Computed values

We ran MACE-MPA-0 (machine-learned potential) on HfRh$_4$Ag$_2$Si (P4/mmm) and found that its unit cell volume is 122.1 Å³ and its number of atoms in the cell is 8.